DFT results

formula & symmetry & functional & E(lowest collinear order) − E(unstrained order) [meV per magnetic atom] \\
\hline
Mn6Co5Ga & Cmmm & r²SCAN & 0.0 \\